Task: estimate the PBEsol+DMFT result for BCSi₂Ti₆ (C2/m, #12) (biaxial ε∥ = +2%, (001) plane).
Answer: Sommerfeld coefficient 18.48 mJ/(mol K²)

Q: What does r²SCAN give for AlCu (Cm, #8)?
A: The formation energy relative to the convex hull is 67 meV per atom, the cohesive energy (E_coh) is 3.91 eV per atom, the N(EF) is 0.19 per eV per atom, the band-structure Sommerfeld coefficient γ_band is 0.92 mJ/(mol K²) and the volumetric mass density is 5.73 g/cm^3.
Experiment gives AlCu (body-centered orthorhombic) a density of 5.13 g/cm³.